Computed values

YbLuMg2 (Fm-3m, cubic) | DFT-r2SCAN | conventional cell volume (Z = 4) 433.6 Å³
AlGaP2Se8 (C2) | DFT-PBEsol | conventional cell volume 596.0 Å³ | number of formula units Z 2
Sr3RhIn3Sn2 (P-62m, hexagonal) | DFT-r2SCAN | conventional cell volume 248.8 Å³ | number of atoms in the cell 9
InAlBi2 (I-42d, tetragonal) | DFT-r2SCAN | conventional cell volume 563.5 Å³ | number of atoms in the cell 16
Na6Si2O7 (P1, triclinic) | DFT-r2SCAN | conventional cell volume 191.5 Å³ | number of formula units Z 1
InSiPS (P63mc) | r2SCAN+rVV10 | conventional cell volume 184.9 Å³ | number of formula units Z 2
LaNiSb (P63/mmc, hexagonal) | r2SCAN+rVV10 | conventional cell volume (6 atoms) 141.1 Å³
MgHg3SeTe3 (R3m, rhombohedral) | DFT-r2SCAN | conventional cell volume (hexagonal axes) 797.8 Å³ | number of atoms in the cell 24